Computed values

DFT-LDA gives barium tungsten oxide (BaWO4) in P2_1/m an energy relative to the I41/a phase of 21.05 meV/atom.